r²SCAN run on YPt2Sn (P63/mmc, hexagonal) finished: average vibrational frequency of the yttrium atoms = 145 cm-1, average vibrational frequency of the platinum atoms = 93 cm-1, average vibrational frequency of the tin atoms = 136 cm-1
r2SCAN+rVV10 run on C13H19ClO4 (P21, monoclinic) finished: energy above the convex hull = 201 meV atom⁻¹, E_coh per atom = 4.53 eV per atom, ρ_calc = 1.42 g/cm^3